Calculated properties

| Crystal | Space group | System | Functional | Remark | Result |
|---|---|---|---|---|---|
| rhombohedral InBiO3 | R3c | (11-20)-oriented surface, t_film = 8.8 Å | HSE06 hybrid DFT | - | surface IP 6.8 eV |
| CrAm6Si2S14 | P3 | - | r2SCAN meta-GGA | - | mean Cr Bader volume 9.9 Å^3; mean Am Bader volume 20.1 Å^3; mean Si Bader volume 5.4 Å^3; mean S Bader volume 25.9 Å^3 |
| Mn2InO4 | I41/amd | - | r2SCAN+U | - | net spin moment 0.0 μB per atom |
| monoclinic PbVP2O8 | C2/m | - | HSE06 hybrid DFT | - | maximum absolute site-projected moment within V spheres 0.79 Bohr magnetons |
| trigonal ZnCdMgO3 | P3m1 | - | DFT (PBEsol) | - | cell volume per atom 13 Å³/atom |
| rhombohedral Ag7Mg2Sr3 | R-3m | - | r2SCAN meta-GGA | - | zz component of the Mg electric-field-gradient tensor in its principal axis system -0.76 ×10²¹ V/m²; η of the EFG at Mg 0.00; modulus of the magnesium nuclear quadrupole coupling e²Qq/h 3.66 MHz; highest Mg NQR frequency 1.10 MHz |
| tetragonal RhRuTiSc | P4mm | - | r2SCAN meta-GGA | - | net spin moment 0.0 μB per atom |
| orthorhombic Er2SrO4 | Pnma | (010)-oriented surface, atoms: as cut, against: water | band alignment in G0W0 (on r2SCAN's bands) | 4f levels left out | surface G₀W₀ ionisation potential (IP) 6.15 eV; surface G0W0 electron affinity -0.02 eV; G0W0 driving force for photocatalytic hydrogen evolution at pH 7 4.05 eV; hole driving force for water oxidation (G0W0, pH 7) 0.89 eV; limiting overpotential available for photocatalytic splitting of neutral water from G_0W_0 band edges 0.89 eV |
| LaLu3Se4F4 | Imm2 | on the lattice of LaLu3S4F4 | DFT (PBEsol) | - | static dielectric constant κ 17 |
| LiAlS2 | I-42d | - | PET-OMat-S+D3(BJ) (machine-learned potential) | without LO-TO splitting | maximum zone-center phonon frequency (no LO-TO splitting) 442 cm^-1 |
| tetragonal Pt2NiCr | I4/mmm | - | r2SCAN meta-GGA | - | intensity reflection coefficient at 450 nm 58 %; intensity reflection coefficient at 550 nm 56 %; intensity reflection coefficient at 633 nm 61 %; intensity reflection coefficient at 650 nm 62 % |
| trigonal GaBaSb | P3m1 | - | r2SCAN+rVV10 | without LO-TO splitting | maximum zone-center phonon frequency (no LO-TO splitting) 166 cm^-1 |
| monoclinic ScYLi2Se4 | P2/m | - | r2SCAN meta-GGA | - | distance to the convex hull 10 meV per atom; E_coh 4.56 eV atom⁻¹; crystal density 4.39 g cm⁻³ |
| tetragonal In2Te3 | I41md | - | DFT-LDA | - | median optical transition energy 3.764 eV |
| MgInGaSe4 | I-4 | - | r2SCAN+rVV10 | - | mean vibrational wavenumber of the Mg sublattice 246 cm^-1; mean vibrational wavenumber of the In sublattice 126 cm^-1; mean vibrational wavenumber of the Ga sublattice 177 cm^-1; mean vibrational wavenumber of the Se sublattice 145 cm^-1 |
| triclinic C15H11ClN4 | P-1 | - | r2SCAN+rVV10 | - | hole effective mass at 7° from [1−11] 0.88 mₑ; effective mass of holes at 16° to the b-axis 12 mₑ |
| tetragonal CdCsP | P4/nmm | - | r2SCAN+rVV10 | - | electron effective mass m* 0.29 mₑ |
| FeSn4 | I4/mmm | - | r2SCAN+SOC | - | net spin magnetization 0.17 T |
| alpha-Bi2O5Se | Aem2 | S(O), 8d (0.42, 0.15, 0.17), at the defect's most favourable chemical potentials | r2SCAN+rVV10 with HSE06 band edges | - | formation energy in the +3 charge state with the Fermi level at the valence band maximum 0.23 eV; formation energy in the 0 charge state with the Fermi level at the valence band maximum 3.16 eV; formation energy in the -1 charge state with the Fermi level at the valence band maximum 6.41 eV; formation energy in the -2 charge state with the Fermi level at the valence band maximum 8.65 eV |
| Ca3CuGa3 | C2/m | - | r2SCAN meta-GGA | - | unscreened Drude plasma frequency ħω_p 3.10 eV; lowest unscreened intraband plasma energy over electric-field directions 2.27 eV; lowest plasmon frequency 12.35 eV; −Re(ε)/Im(ε) at a wavelength of 633 nm 0.46; opaque-surface solar absorptance α_sol 40 %; light transmittance τ_v of a 10 nm layer 32 % |
| orthorhombic NiSc2As | Amm2 | (001) in-plane biaxial strain of -2% | r2SCAN+rVV10 | - | theoretical VBM–CBM gap 0.0 eV |
| amorphous Al84Hf16 oxide | - | - | r2SCAN+rVV10 | a learned potential made the glass; this method failed its lab check; its conductivities tend to be low | diffuson thermal conductivity (Allen-Feldman) at room temperature 1.19 W/mK; thermal diffusivity D at room temperature 0.481 mm²/s |
| monoclinic In2SbSe5 | C2/m | - | r2SCAN meta-GGA | - | crystal density 5.77 g cm⁻³; energy above the convex hull of competing phases 22 meV per atom; E_coh 3.00 eV atom⁻¹ |
| monoclinic Ga2Ag2TeSe3 | C2 | F(Te), growth conditions most conducive to defect formation | r2SCAN+rVV10 with HSE06 band edges | - | formation energy in the +1 charge state with the Fermi level at the valence band maximum 0.93 eV; formation energy in the 0 charge state with the Fermi level at the valence band maximum 2.25 eV; formation energy in the -1 charge state with the Fermi level at the valence band maximum 2.79 eV |
| orthorhombic FeGeOS | P212121 | - | r2SCAN meta-GGA | - | zz component of the Fe electric-field-gradient tensor in its principal axis system 12.4 ×10²¹ V/m²; η of the EFG at Fe 0.33; zz component of the Ge electric-field-gradient tensor in its principal axis system -17.4 ×10²¹ V/m²; η of the EFG at Ge 0.16; modulus of the germanium nuclear quadrupole coupling e²Qq/h 82.5 MHz; highest Ge NQR frequency 13.7 MHz |
| tetragonal Bi2La2SrO2 | I4/mmm | - | r2SCAN meta-GGA | - | energy width ΔE of the transparent range above the lowest plasmon resonance 0.42 eV; width of the hyperbolic energy window 1.86 eV; CIELAB chroma 37; L* value 63; red–green coordinate a* 35; color coordinate b* 13 |
| rhombohedral KRaYB2O6 | R3m | - | r2SCAN meta-GGA | - | mean K Bader volume 18.1 Å^3; mean Ra Bader volume 26.7 Å^3; mean Y Bader volume 12.3 Å^3; mean B Bader volume 1.6 Å^3; mean O Bader volume 16.0 Å^3 |
| YAgAuIn | F-43m | - | r2SCAN meta-GGA | - | elastic modulus c11 112 GPa; elastic modulus c12 86.1 GPa; elastic modulus c44 43.1 GPa |
| Si2(CN2)N2 | Aea2 | Si on N's site, site 8b at 0.03 0.09 0.06, in equilibrium with the phases into which the crystal would decompose | r2SCAN with HSE06 band edges | further charges may be stable | formation energy in the +3 charge state with the Fermi level at the valence band maximum 2.67 eV; formation energy in the +2 charge state with the Fermi level at the valence band maximum 3.98 eV; formation energy in the +1 charge state with the Fermi level at the valence band maximum 4.96 eV; formation energy in the 0 charge state with the Fermi level at the valence band maximum 7.36 eV; formation energy in the -1 charge state with the Fermi level at the valence band maximum 11.24 eV |
| monoclinic PdTi2Ge2 | C2/m | - | r2SCAN meta-GGA | - | elastic modulus c46 6.5 GPa |
| C18H18N4O6 | P1 | - | r2SCAN+rVV10 | - | distance to the convex hull 301 meV per atom; E_coh 4.92 eV atom⁻¹; crystal density 1.53 g cm⁻³ |
| monoclinic MoRb2Cl2F4 | C2/m | - | r2SCAN+U | - | electron effective mass along the b axis 7.2 mₑ |